DFT results

Q: What does r²SCAN+rVV10 give for K₂Ba₆Cd₇Sn₉Ge₃₀ (#146)?
A: The cell volume V (hexagonal axes) is 4246 Å³ and the number of atoms in the cell is 162.

Task: estimate the r2SCAN result for ScZrCo₄Si₄ (#123).
Answer: cell volume V 133.3 Å³ and number of atoms in the cell 10